DFT results

PdAu2 (Cmcm) by r²SCAN -> magnetic moment 0.00 μB/formula unit
Sr14Fe14O39 (P1) by r2SCAN+U -> total magnetic moment 0.00 μB per formula unit